Formula & Space group & Functional & Density of states within about 0.4 eV of the Fermi energy [states/eV per atom] & Highest Gamma-point phonon wavenumber of the calculated cell [cm^-1] \\
\hline
Zr6NiGa2 & P-62m, hexagonal & r2SCAN & 1.027 & 218.0 \\